Calculated properties

| Formula | Symmetry | Functional | Result |
|---|---|---|---|
| cuprite-type Ag2O | - | DFT-LDA | unit cell volume (6 atoms) 101.2 Å³ |
| Sb4GaP4As | Imm2 | DFT (PBEsol) | unit cell volume 517.8 Å³; number of atoms in the cell 20 |
| CsO3Br | R3m | WC | unit cell volume (hexagonal axes) 278.6 Å³; number of atoms in the cell 15 |
| Ca2Au2AsP | C2/m | r2SCAN meta-GGA | conventional cell volume 518.3 Å³; number of formula units Z 4; volume per atom 21.60 Å³ |
| Nb2CSi | R-3m | DFT (PBE) | unit-cell volume (hexagonal axes) 171.1 Å³; number of formula units Z 3 |
| MoN | P63/mmc | r2SCAN meta-GGA | cell volume V 80.23 Å³; number of formula units Z 4 |
| Sc6AsP2Se3 | C2/m | PET-MAD-S 1.6 (machine-learned potential) | unit cell volume 475.7 Å³; number of atoms in the cell 24; volume per atom 19.82 Å³ |
| Pt2Pd2GeSi3 | Pm | PET-MAD-S 1.6 (machine-learned potential) | unit cell volume 244.4 Å³; number of atoms in the cell 16; volume per atom 15.28 Å³ |
| CdZn3S2Se2 | P3m1 | Stillinger-Weber (force field) | cell volume 178.9 Å³; number of formula units Z 1 |
| RuCuP | Pmn21 | r2SCAN meta-GGA | unit cell volume (Z = 2) 83.82 Å³ |
| Na2Li2SrP2 | R-3m | r2SCAN meta-GGA | volume of the conventional unit cell (hexagonal axes) 438.0 Å³; number of formula units Z 3 |
| NaTaN2 | Fd-3m | r2SCAN+rVV10 | cell volume V 724.5 Å³; number of atoms in the cell 64; volume per atom 11.32 Å³ |